First-principles data

GdAsTe (Pnma) by r2SCAN+rVV10 => cell volume (Z = 4) 306.7 Å³